Computed values

Compound  Symmetry  Method  Remark  Result
rhombohedral Sc4RuInGa2  R-3m  DFT-r2SCAN  -  unit-cell volume (hexagonal axes) 453.1 Å³; number of atoms in the cell 24
trigonal NbMoSSe3  P3m1  GFN1-xTB (tight binding)  doubtful: it relaxed to a cell whose proportions differ from the given one's by over 8%  unit-cell volume 109.5 Å³; number of atoms in the cell 6
orthorhombic CsCdSb  Cmcm  r2SCAN+rVV10  -  unit-cell volume (12 atoms) 436.1 Å³; volume per atom 36.34 Å³
orthorhombic CuAlO2  Pna2_1  DFT-r2SCAN  -  unit-cell volume (16 atoms) 175.7 Å³
tetragonal NaLiCrO4  I-4  DFT-PBE  -  unit-cell volume (14 atoms) 210.4 Å³; volume per atom 15.03 Å³
RbSrCO3F  P-6m2  r2SCAN+D3(BJ)-ATM  -  unit-cell volume 115.1 Å³; number of formula units Z 1
rhombohedral Au3In4  R-3m  DFT-PBEsol  -  unit-cell volume (hexagonal axes, Z = 3) 461.9 Å³
rhombohedral K3O  R-3c  DFT-r2SCAN  -  unit-cell volume (hexagonal axes, 24 atoms) 1158 Å³